Computed values

When W10O29 in P2/m is calculated with PET-OMATPES (a learned potential that was trained on r2SCAN), at its own relaxed structure and not DFT's, the unit cell volume (78 atoms) is 1087 Å³.

When B1 ZrC is calculated with DFT (PBEsol), the volume of the unit cell (8 atoms) is 102.0 Å³.

We ran r2SCAN-L on Rb4SnP2 in R-3m and found that its cell volume V (hexagonal axes, 21 atoms) is 858.0 Å³.

We ran r2SCAN+rVV10 on BaAlGeH in P3m1 and found that its unit cell volume is 84.92 Å³ and its number of formula units Z is 1.

We ran DFT (PBEsol) on VRuAs in P-62m and found that its conventional cell volume (9 atoms) is 127.3 Å³ and its volume per atom is 14.14 Å³.

We ran DFT (r2SCAN) on calcite-type ScBO3 in R-3c and found that its unit cell volume (hexagonal axes) is 300.6 Å³ and its number of formula units Z is 6.

We ran DFT (r2SCAN) on ZnAuF3 in P-1 and found that its unit-cell volume (80 atoms) is 1062 Å³ and its volume per atom is 13.27 Å³.

We ran DFT (PBE) on HgZnTe<sub>2</sub> in P-4m2 and found that its unit cell volume is 131.1 Å³ and its number of formula units Z is 1.

When Cs3RbSe2 in P-4m2 is calculated with DFT (r2SCAN), the unit cell volume is 291.6 Å³ and the number of formula units Z is 1.

We ran r2SCAN+U on FeTaO<sub>4</sub> in C2/m and found that its volume of the conventional unit cell is 307.0 Å³ and its number of atoms in the cell is 24.

When RuO2 in P21/c is calculated with DFT (r2SCAN), the volume of the unit cell (12 atoms) is 122.0 Å³.

We ran DFT (r2SCAN) on Eu<sub>4</sub>MgTi<sub>3</sub>O<sub>12</sub> in P-1 and found that its conventional cell volume (20 atoms) is 235.0 Å³.

We ran EAM (force field) on TaTiMo<sub>2</sub> in P2/m and found that its unit cell volume (Z = 1) is 66.26 Å³.

When TiVFeCo in F-43m is calculated with DFT (r2SCAN), the unit-cell volume is 201.8 Å³ and the number of formula units Z is 4.

When CsAg<sub>2</sub>Cl<sub>2</sub>I in P2<sub>1</sub>/m is calculated with DFT (PBEsol), the volume of the conventional unit cell (12 atoms) is 380.1 Å³ and the volume per atom is 31.67 Å³.

We ran r2SCAN+rVV10 on La<sub>3</sub>Si<sub>2</sub>O in Cmmm and found that its conventional cell volume is 276.6 Å³ and its number of atoms in the cell is 12.

We ran DFT (PBEsol) on B2 MgLi in Pm-3m and found that its unit-cell volume (2 atoms) is 39.62 Å³.

We ran HSEsol on Heusler TiFe<sub>2</sub>Sn and found that its unit cell volume is 206.8 Å³ and its number of atoms in the cell is 16.

We ran DFT (r2SCAN) on LaSO in Cmce and found that its unit-cell volume (24 atoms) is 467.9 Å³ and its volume per atom is 19.49 Å³.

We ran DFT (PBEsol) on Cs<sub>6</sub>OTe<sub>2</sub> in Fm-3m and found that its unit cell volume is 1465 Å³ and its number of formula units Z is 4.

When Sr2ZnO2Cl2 in C2/m is calculated with SevenNet-l3i5 (machine-learned potential), the unit cell volume (Z = 2) is 297.2 Å³.

We ran DFT (PBEsol) on Ca<sub>3</sub>Ag<sub>4</sub>In<sub>2</sub> in C2/m and found that its unit cell volume is 426.3 Å³ and its number of atoms in the cell is 18.

When LiCdInP2 in P-4m2 is calculated with DFT (r2SCAN), the unit cell volume is 108.0 Å³ and the number of formula units Z is 1.

We ran DFT (PBE) on Ag<sub>5</sub>Cl<sub>4</sub>Br in I4/mmm and found that its unit-cell volume is 461.6 Å³ and its number of formula units Z is 2.

We ran DFT (r2SCAN) on ScCd<sub>2</sub> in Cmcm and found that its conventional cell volume is 259.0 Å³, its number of atoms in the cell is 12 and its volume per atom is 21.58 Å³.

When HgGa<sub>2</sub>Al<sub>2</sub> in R-3m is calculated with r2SCAN+rVV10, the unit cell volume (hexagonal axes) is 276.6 Å³ and the number of formula units Z is 3.

When Li<sub>4</sub>NF in I4<sub>1</sub>/a is calculated with DFT (PBEsol), the unit-cell volume (24 atoms) is 229.7 Å³.

When Li<sub>3</sub>PTe<sub>2</sub>Se<sub>2</sub> in Pc is calculated with PET-OMat-S (machine-learned potential), the volume of the unit cell (Z = 2) is 430.0 Å³.

When V3GeN in Cmcm is calculated with PET-MAD-S 1.6 (machine-learned potential), the unit-cell volume is 234.8 Å³ and the number of atoms in the cell is 20.

We ran AM05 on Li<sub>2</sub>CN<sub>2</sub> in I4/mmm and found that its volume of the conventional unit cell (Z = 2) is 123.6 Å³ and its volume per atom is 12.36 Å³.

We ran DFT (r2SCAN) on Sc<sub>2</sub>GaSn<sub>3</sub> in I4<sub>1</sub>/amd and found that its volume of the unit cell is 530.2 Å³ and its number of atoms in the cell is 24.

We ran DFT-LDA on SiGe<sub>3</sub> in P-4m2 and found that its cell volume V is 84.75 Å³ and its number of formula units Z is 1.